First-principles data

- Mo in the Al matrix (T = 450 K): r2SCAN volume added per dissolved atom -2.62 Å³